First-principles data

[SOGGA] Sc2CoGa (space group Fm-3m), (110) surface, 9.0 Å film (remark: not the ground state): work function φ = 3.53 eV
[DFT-PBEsol] Zr3N2 (space group R-3c), (10-10) surface: work function φ = 3.31 eV
[HSE12] MgRuNiAl (space group F-43m), (110) surface, 4.2 Å film (remark: doubtful): work function φ = 3.90 eV
[DFT (r2SCAN)] tetragonal MnPt4(121) surface (space group I4/m): work function φ = 5.34 eV